Calculated properties

- W2Se3S (R3m): r2SCAN+rVV10 conventional cell volume (hexagonal axes, 36 atoms) 721.1 Å³, volume per atom 20.03 Å³